Simulation summary

## Cr₂TiS₄ (C2/m, No. 12)
HSE results
largest principal hole effective mass: 2.0 mₑ
hole density-of-states effective mass: 1.7 mₑ
valence-band effective DOS at room temperature: 5.5e+19 cm^-3